HSE06 predicts that intermetallic NbCo4Al5 [P4/mmm, No. 123] has a volume of the unit cell of 121.4 Å³ and a number of atoms in the cell of 10.
PET-MAD-S 1.6 (machine-learned potential) gives matlockite-type BaFCl [P4/nmm, No. 129] a cell volume of 140.7 Å³ and a number of formula units Z of 2.
r2SCAN-L predicts that beta-TaNO [P21/c] has a conventional cell volume (Z = 4) of 129.2 Å³.
rev-vdW-DF2 gives V2WMoTe8 (vanadium tungsten molybdenum telluride) [Pmm2, No. 25] a volume of the unit cell of 298.7 Å³, a number of formula units Z of 1 and a volume per atom of 24.89 Å³.
r2SCAN+D4 predicts that monoclinic InSe [C2/m] has a cell volume of 218.0 Å³ and a number of formula units Z of 4.
MACE-MPA-0 (machine-learned potential) gives intermetallic Zr3Pd2Zn [P4mm, No. 99] a volume of the conventional unit cell (Z = 1) of 112.9 Å³ and a volume per atom of 18.82 Å³.
vdW-DF-cx predicts that α-cesium antimony chloride [P321, No. 150] has a cell volume of 457.4 Å³, a number of atoms in the cell of 14 and a volume per atom of 32.67 Å³.
r2SCAN gives CsNbB2O6 [Pmn21, No. 31] a volume of the conventional unit cell of 295.8 Å³ and a number of atoms in the cell of 20.
r2SCAN gives Pd3S4 (palladium sulfide) [Fd-3m, No. 227] a unit cell volume (Z = 8) of 1012 Å³.
r2SCAN predicts that Hf6TaN7 (hafnium tantalum nitride) [R-3, No. 148] has a volume of the conventional unit cell (hexagonal axes) of 480.9 Å³, a number of atoms in the cell of 42 and a volume per atom of 11.45 Å³.
PBEsol gives Mo3Ni3Ge2Si [P-6, No. 174] a unit cell volume of 117.0 Å³ and a number of atoms in the cell of 9.
PBEsol gives CaAlAs [I4/mmm] a unit-cell volume (12 atoms) of 251.4 Å³ and a volume per atom of 20.95 Å³.